compound  symmetry  method  calculated least direct gap [eV]
NpP2S6  P42/m, no. 84  HSE06  1.81
Br8Ca2NpRb  P2/m, no. 10  HSE06  3.78